When orthorhombic La2Co3AgSi4 (lanthanum cobalt silver silicide) (space group C222, No. 21) is calculated with SevenNet-0 (machine-learned potential), the incompressibility is 113 GPa.